Task: estimate the PBE0 result for the (C(O) + Hf(Zr)) complex in monoclinic zirconium dioxide (remark: C_O–Hf_Zr(+6) may not be converged).
Answer: (6+/4+) transition level above the valence band 2.88 eV

Task: estimate the HSE06 + SOC result for conduction-band electrons in Ag1 Al1 S4 Si1 (space group I-4).
Answer: max. power factor/τ (Seebeck magnitude ≥ 100 μV/K, T = 300 K) 7.0 ×10¹⁰ W/(m K² s)

Q: What does r2SCAN+rVV10 give for Zr2SSe2Te (space group P3m1)?
A: The lowest q = 0 optical phonon frequency ν_opt (minus sign if imaginary) is 20.52 cm⁻¹.

Q: What does DFT-r2SCAN give for BaCaPd2Al4 (space group Amm2)?
A: The V_zz(Ba) is -8.61 ×10²¹ V/m², the asymmetry parameter of the electric field gradient at Ba is 0.86, the modulus of the barium nuclear quadrupole coupling e²Qq/h is 49.2 MHz, the frequency of the uppermost Ba NQR line is 27.4 MHz, the V_zz(Ca) is -3.07 ×10²¹ V/m² and the asymmetry parameter of the electric field gradient at Ca is 0.87.

Task: estimate the r2SCAN+U result for CuFeP2O7 (space group P1).
Answer: average vibrational frequency of the copper atoms 149 cm⁻¹, average vibrational frequency of the iron atoms 211 cm⁻¹, average vibrational frequency of the phosphorus atoms 629 cm⁻¹ and average vibrational frequency of the oxygen atoms 504 cm⁻¹

Task: estimate the r2SCAN+D3(BJ) result for C6H6Al2F2O4 (space group P-1).
Answer: calculated band gap 3.66 eV

Q: What does r2SCAN+U give for B1 Bi1 Ni2 O10 P2 (space group P21/m)?
A: The Weiss temperature θ_W is -8.4 K.

Task: estimate the DFT-HSE06 result for Al1 Fe1 La2 O6 (space group R-3).
Answer: ε_inf 4.62, optical refractive index 2.15, optical birefringence 0.041, sub-bandgap reflectance 0.133 and electronic polarizability 15.1 Å³ per formula unit

Task: estimate the DFT-HSE06 result for Ag vacancy in Ba4AgAuO6 (space group Cmcm) (remark: further charges may be stable).
Answer: (0/-) acceptor level above the valence band 0.39 eV and (0/-) acceptor level below the conduction band 2.67 eV

Task: estimate the DFT-r2SCAN result for Co1 Ir2 Rh2 (space group Immm).
Answer: rigidity modulus 167 GPa, Young's modulus 422 GPa, Poisson's ratio 0.26, density ρ 16.1 g/cc, K 295 GPa and universal elastic anisotropy index 0.35

Task: estimate the DFT-r2SCAN result for Ca5 F1 Sn3 (space group I4/mcm).
Answer: Ca 3d PDOS at E_F (states/eV/Ca atom) 0.38, Sn 5s PDOS at E_F (states/eV/Sn atom) 0.003, Sn 5p PDOS at E_F (states/eV/Sn atom) 1.04 and F 2p PDOS at E_F (states/eV/F atom) 0.010

Task: estimate the DFT-r2SCAN result for the (101) surface of LaOs2Si2 (space group I4/mmm) (ending in half a plane of La over Os).
Answer: perpendicular relaxation of the outermost lanthanum atoms away from the slab's central plane -0.24 Å

Task: estimate the DFT-r2SCAN result for Sr2ZnSeO6 (space group R-3m).
Answer: density ρ 5.69 g/cc, ΔE vs. competing phases 78 meV atom⁻¹ and crystal binding energy relative to isolated atoms 4.43 eV atom⁻¹

Task: estimate the r2SCAN+rVV10 result for C7H13Cl3HgN2 (space group Cc).
Answer: elastic constant C46 -1.0 GPa

Q: What does mBJ give for Bi1 Cs1 Sr1 (space group P4/nmm) (pressure: 3 GPa)?
A: The directional harmonic mean hole mass ⟨1/m_h*⟩⁻¹ is 0.890 m₀ and the median of the optical transition energies is 3.953 eV.

Q: What does DFT-r2SCAN give for As1 Cu1 Mg1 (space group P4/nmm)?
A: The rigidity modulus is 39 GPa and the Young's modulus is 101 GPa.